Simulation summary

At the r²SCAN+rVV10 level, cubic La$_4$Rh$_3$ [#220] shows a unit cell volume (28 atoms) of 711.8 Å³ and a volume per atom of 25.42 Å³.

At the r²SCAN+U level, triclinic GaV$_5$O$_{10}$ [#2] shows a conventional cell volume (16 atoms) of 163.7 Å³.

According to r²SCAN, hexagonal Hf$_4$MgC$_2$As [#187] has a volume of the unit cell (Z = 1) of 136.2 Å³ and a volume per atom of 17.02 Å³.

According to HSE06, monoclinic GaAl$_2$P$_3$ [#9] has a cell volume V of 490.5 Å³ and a number of atoms in the cell of 24.

According to PET-OMat-S (machine-learned potential), cubic Mg$_4$GeSiO$_8$ [#216] has a volume of the unit cell of 562.1 Å³ and a number of formula units Z of 4.

At the r²SCAN level, monoclinic Ta$_5$Ni$_6$Sn$_6$ [#8] shows a conventional cell volume (34 atoms) of 622.5 Å³.

According to PBE+D3(BJ), Mn4Se3Te [Amm2] has a unit-cell volume of 302.3 Å³, a number of formula units Z of 2 and a volume per atom of 18.89 Å³.

According to r²SCAN, cubic perovskite BaZrO$_3$ has a conventional cell volume (Z = 1) of 74.35 Å³.

At the r²SCAN level, Y3NiGa3Ge2 [P-62m] shows a cell volume (9 atoms) of 173.0 Å³ and a volume per atom of 19.22 Å³.

At the GGA-PBE level, cubic TlAs [#216] shows a unit cell volume of 255.0 Å³ and a number of formula units Z of 4.

At the HSE06 level, tetragonal Sr$_2$GaTaO$_6$ [#87] shows a cell volume (20 atoms) of 244.8 Å³.

At the GGA-PBE level, tetragonal In$_3$SbP$_2$ [#119] shows a unit-cell volume of 355.6 Å³ and a number of atoms in the cell of 12.

At the r²SCAN+rVV10 level, trigonal CuGaP [#143] shows a unit cell volume of 1077 Å³ and a number of formula units Z of 21.

According to GGA-PBEsol, monoclinic In$_3$Li$_5$O$_4$ [#6] has a volume of the unit cell (12 atoms) of 171.8 Å³ and a volume per atom of 14.31 Å³.

At the PET-OMat-S (machine-learned potential) level, tetragonal MnOF$_2$ [#123] shows a cell volume V (4 atoms) of 56.48 Å³ and a volume per atom of 14.12 Å³.

According to SevenNet-0 (machine-learned potential), HgZnSSe [Pmm2] has a volume of the conventional unit cell (4 atoms) of 101.0 Å³.